Computed values

* LaInAs2 [P3m1]: r2SCAN+rVV10 unit cell volume (4 atoms) 117.5 Å³
* TaNbO5 [Immm]: DFT-PBE unit cell volume 394.6 Å³, number of atoms in the cell 28, volume per atom 14.09 Å³
* U2PdGa3 [P6_3/mmc]: DFT (r2SCAN) unit cell volume 223.6 Å³, number of atoms in the cell 12, volume per atom 18.63 Å³
* ScFeC [P-62m]: DFT-PBE unit cell volume (9 atoms) 96.75 Å³
* SnBi2Se4 [Cccm]: GFN1-xTB (tight binding) unit cell volume (28 atoms) 713.6 Å³, volume per atom 25.49 Å³
* VO2F [Cc]: DFT (r2SCAN) unit cell volume 196.6 Å³, number of atoms in the cell 16
* ScInSe3 [Cmc2_1]: r2SCAN+rVV10 unit cell volume (Z = 4) 510.8 Å³
* C15 ZrCr2 [Fd-3m]: revPBE+D3 unit cell volume 348.0 Å³, number of atoms in the cell 24
* Rb3ReO5 [P-1]: r2SCAN0 unit cell volume 386.8 Å³, number of atoms in the cell 18
* PbMg2S3 [P3m1]: MS0 unit cell volume 157.2 Å³, number of atoms in the cell 6
* HfSnO4 [Pm]: HSEsol unit cell volume 67.80 Å³, number of atoms in the cell 6, volume per atom 11.30 Å³
* Mg2ZrTiO6 [R3]: rigid-ion Morse (force field) unit cell volume (hexagonal axes, 60 atoms) 661.9 Å³
* Sr2AuGa7 [P4mm]: DFT (r2SCAN) unit cell volume (10 atoms) 209.8 Å³
* KY2F7 [Cmmm]: DFT-PBEsol unit cell volume (20 atoms) 336.0 Å³, volume per atom 16.80 Å³
* PbCr2O4 [P2/c]: r2SCAN+U unit cell volume 180.2 Å³, number of atoms in the cell 14
* AgGa3 [Pmm2]: DFT (r2SCAN) unit cell volume (Z = 1) 71.52 Å³, volume per atom 17.88 Å³